Calculated properties

Formula  Functional  Remark  Result  expt.
Ca3Ti2O7 (100)/ZnO (11-20)  r²SCAN+rVV10  -  separation work 2.19 J m-2; minimum distance across the interface d_min 2.00 Å; interfacial dipole energy -2.88 eV  -
I4/mmm NbPd3(112) on Pmc21 AlInN2(010) [wurtzite (10-10)]  r²SCAN+rVV10  this method failed a lab check: work of separation  separation work 3.32 J m-2  -
Sn (100) bonded to corundum-structured Al2O3 (11−20)  r²SCAN+rVV10  this method failed a lab check: a work of adhesion's change between two substrates  ideal work of separation (W_sep) 0.59 J m-2; work of adhesion W_ad (at most 2γ_metal) 0.59 J m-2; contact angle 90 degrees  Sn on Al2O3: work of adhesion = 0.204 J/m² (liquid metal, at metal's melting point)
Ti2AlN (0001)/BaCO3 (100)  r²SCAN+rVV10  this method failed a lab check: work of separation  separation work 1.55 J m-2  -
tetragonal ZrO2 (100)/Sb2Te2Se (0001), lattice match 2  r²SCAN+rVV10  -  separation work 0.475 J m-2; minimum distance across the interface d_min 3.17 Å; interfacial dipole energy 0.374 eV  -
RuAl (110)/HfB12 (110)  r²SCAN+rVV10  -  separation work 5.34 J m-2; minimum distance across the interface d_min 2.09 Å; Φ(RuAl) − Φ(HfB12) -0.19 eV  -
double-layer Nb3GeTe6  r²SCAN+rVV10  this method failed a lab check: work of separation  interfacial work of separation 0.360 J m-2  -
Ir (001) bonded to diamond-structured C (111)  r²SCAN+rVV10  this method failed its lab check  ideal work of separation (W_sep) 2.99 J m-2; work of adhesion W_ad (at most 2γ_metal) 2.99 J m-2; contact angle 99 degrees  -